Q: What does r2SCAN+SOC give for Bi$_2$Se$_2$S (Immm) (remark: The undoped crystal's own electrons and holes change the coefficient by 10 μV/K or more up to 10¹⁹ per cm³ at 300 K, up to 10²⁰ at 600 K and up to 10²⁰ at 900 K, and the second set's often at heavier doping and lower temperature too. Those values, of which some even have their sign reversed, hang on the gap, and on giving electrons and holes the same relaxation time. r2SCAN usually makes a gap too narrow. HSE06 gives these bands a gap of 0.10 eV)?
A: The intrinsic σ/τ along the a axis at room temperature is 0.15 ×10¹⁸ per Ω m s, the intrinsic σ/τ along the a axis at 600 K is 0.98 ×10¹⁸ per Ω m s, the intrinsic σ/τ along the a axis at 900 K is 3.2 ×10¹⁸ per Ω m s, the undoped electrical conductivity over relaxation time along the b axis at room temperature is 1.7 ×10¹⁸ per Ω m s, the undoped electrical conductivity over relaxation time along the b axis at 600 K is 8.5 ×10¹⁸ per Ω m s and the undoped electrical conductivity over relaxation time along the b axis at 900 K is 21 ×10¹⁸ per Ω m s.

Task: estimate the DFT (PBEsol) result for Cs5AuAs2 (R-3m) (remark: doubtful).
Answer: ε$_s$ 17.2

Task: estimate the r2SCAN meta-GGA result for the (001) facet of Fe$_5$B$_3$ (I4/mcm) (terminated by 2 Fe, with FeB$_2$ beneath).
Answer: electron work function 4.31 eV

Task: estimate the r2SCAN meta-GGA result for Ba2YCu5S6 (C2/m) (at 300 K).
Answer: median speed of heat-carrying phonons along the highest-κ direction 2.0 km s⁻¹ and κ-weighted median phonon lifetime for transport along the most conductive direction 7.6 ps

Q: What does r2SCAN meta-GGA give for La$_8$CuGa$_2$ (C2/m)?
A: The abs(C$_Q$) for Ga is 10.8 MHz and the highest zero-field quadrupole resonance frequency of the Ga nuclei is 5.88 MHz.

Q: What does r2SCAN meta-GGA give for FeRuRh$_4$ (Pmmm)?
A: The highest spin moment in any atom-centred sphere is 3.22 μ_B.

Q: What does r2SCAN meta-GGA give for ZrTiCu (P4/mmm)?
A: The Ti–Cu nearest-neighbor distance is 2.69 angstrom and the Zr–Cu nearest-neighbor distance is 2.85 angstrom.

Q: What does r2SCAN meta-GGA give for MgNi6Si6 (P6/mmm)?
A: The hyperbolic spectral bandwidth Δ(ħω) is 0.00 eV and the absorptive part ε$_2$ of the interband dielectric function averaged from 800 to 2500 nm is 33.

Task: estimate the PBEsol+DMFT at 600 K with no U on the anions result for SrCu$_2$O$_3$ (Cmmm) (double counting: following, bands: pbesol, kelvin: 600).
Answer: magnetic-ion share of the DMFT DOS at the gap edge where that share is smaller (0 if gapless or if a wide band sets the gap) 0.00 %

Task: estimate the r2SCAN+rVV10 result for a film of P6$_3$/mmc Al$_5$C$_3$N (0001) on F$\bar{4}$3m InAs (111)A.
Answer: work of separation 0.60 J/m², d$_{min}$ (film–substrate) 2.73 angstrom and interface dipole Δ -0.68 eV

Q: What does r2SCAN+rVV10 give for Y$_6$RhBr$_{10}$ (P$\bar{1}$)?
A: The Y–Rh nearest-neighbor distance is 2.61 angstrom and the Y–Br nearest-neighbor distance is 2.79 angstrom.

Q: What does r2SCAN meta-GGA give for Ce$_2$TaS$_6$ (P2$_1$/c)?
A: The N(E$_F$) with SOC is 0.73 per eV per atom.

Task: estimate the r2SCAN meta-GGA result for D019 Mg$_3$Sn.
Answer: real part of the relative permittivity at 633 nm -27 and imaginary part of the dielectric constant at a wavelength of 633 nm 29

Task: estimate the r2SCAN with HSE06 band edges result for a beryllium monovacancy (V$_{\mathrm{Be}}$) in Be$_2$SnGeP$_4$ (I$\bar{4}$) (site 2c at 0 0.5 0.25) (remark: further charges may be stable).
Answer: zero-phonon line energy E$_{ZPL}$ for capture of an electron by the defect with charge -1 0.85 eV, relaxation energy E$_{rel}$ (electron capture, initial charge -1) 0.18 eV, avg. phonon energy (e⁻ capture at q = -1) 39 meV, lower bound on the Huang–Rhys factor S for electron capture in charge state -1 4.5, classical barrier for nonradiative electron capture in the -1 charge state 0.64 eV and emission maximum assuming radiative electron capture by a center of charge -1 0.68 eV

Task: estimate the MACE-MPA-0 (machine-learned potential) result for CaAuZn2Ge (I4mm).
Answer: min. optical phonon freq. at Γ (imag. as negative) 63.35 cm⁻¹

Task: estimate the r2SCAN meta-GGA result for Rb2MoAs2O9 (P-1).
Answer: Rb 4p electron count per atom (filled states) 6.0, occupied Rb 4p band center relative to the valence band maximum -7.91 eV, Mo 4d electron count per atom (filled states) 3.4, occupied Mo 4d band center relative to the valence band maximum -3.84 eV, As 4s electron count per atom (filled states) 0.5 and occupied As 4s band center relative to the valence band maximum -8.17 eV